compound, symmetry, case, theory, mean distance from Se to its 13 nearest neighbours [Å]
orthorhombic Sc2SeSF2, No. 25, 3:3 superlattice, HSE06, 2.971